Compound & Space group & System & Method & Remark & Result \\
\hline
SnTaNbO$_{6}$ & Cm & - & DFT-r2SCAN & - & enthalpy of formation -2.58 eV per atom \\
EuPdTeO$_{6}$ & P312 & - & DFT-HSE06 & - & calculated E$_{g}$ 0.51 eV \\
Au$_{6}$ZnSn$_{2}$ & Cmmm & - & DFT-r2SCAN & - & imaginary dielectric function ε$_{2}$ (interband only) at 0.5 eV 133; imaginary dielectric function ε$_{2}$ (interband only) at 0.75 eV 104; imaginary dielectric function ε$_{2}$ (interband only) at 1 eV 73; imaginary dielectric function ε$_{2}$ (interband only) at 1.25 eV 44; imaginary dielectric function ε$_{2}$ (interband only) at 1.5 eV 30; imaginary dielectric function ε$_{2}$ (interband only) at 2 eV 17 \\
AgMnS$_{2}$ & P6$_{3}$/mmc & - & DFT-r2SCAN & - & Ag 4d orbital occupancy per atom 9.7; mean energy of the filled silver 4d states measured from the Fermi level -4.21 eV; Mn 3d orbital occupancy per atom 5.2; mean energy of the filled manganese 3d states measured from the Fermi level -3.59 eV; S 3p orbital occupancy per atom 4.8; mean energy of the filled sulfur 3p states measured from the Fermi level -3.67 eV \\
Hf$_{2}$Mn & I4/mmm & - & HSE03+SOC & - & D(E) averaged from about 0.2 eV below to about 0.2 eV above E$_{F}$ 0.983 states/eV per atom; average Fermi velocity 2.827 10⁵ m/s \\
FeVSbO$_{6}$ & P4$_{2}$nm & - & r2SCAN+U & - & elastic stiffness C11 295 GPa; elastic stiffness C12 186 GPa; elastic stiffness C13 165 GPa; elastic stiffness C33 432 GPa; elastic stiffness C44 122 GPa; elastic stiffness C66 214 GPa \\
Sr$_{5}$CaTe$_{6}$ & C2/m & (131) face, terminated by Sr$_{5}$CaTe$_{6}$ over Sr$_{5}$CaTe$_{6}$, from the bulk band edges & r2SCAN+rVV10 & - & E$_{vac}$ − E$_{CBM}$ 2.63 eV \\
NH4Al(CO3)(OH)2 & Pnma & - & DFT-HSE06 & - & calculated E$_{g}$ 7.39 eV \\
Cmcm HfTe5(021) on R-3c InF3(01-12) & - & - & r2SCAN+rVV10 & - & shortest nearest-neighbor distance across the interface 2.15 Å; interface dipole barrier -0.85 eV \\
Ti$_{3}$GaC & P4/mbm & - & DFT-r2SCAN & metallic, and in good metals electrons carry most of the heat & ratio of bulk modulus to shear modulus 1.65; longitudinal sound velocity 7.52 km/s; transverse sound velocity 4.36 km/s; Debye velocity 4.83 km/s; Debye temp. 594 K; minimal lattice thermal conductivity (k$_{min}$) 1.5 W/(m·K) \\
ZnSiPBi & Cc & - & DFT-PBEsol & - & m$_{e}$* 0.38 m₀ \\
La$_{4}$RuSn$_{2}$ & C2/m & - & DFT-r2SCAN & - & ε′(633 nm) 4.2; ε″(633 nm) 19 \\